Computed values

Compound, Symmetry, Theory, r²SCAN work of adhesion Wad with GaN(10−10) [J m-2]
indium mononitride, F-43m, r²SCAN, 1.07